DFT results

Within r2SCAN+rVV10, La4InSb2 (#122) is found to have a total magnetic moment of 0.60 μB per formula unit.
Ba2LuNpO6 (#225) was studied in r2SCAN+U, where its total magnetic moment equals 0.00 μB per formula unit.
Within r2SCAN+rVV10, C3H3N3 (#167) is found to have a total magnetic moment of 0.00 μB per formula unit.
Within PBE, CsLiF2 (#227) is found to have a total magnetic moment of 0.00 μB per formula unit.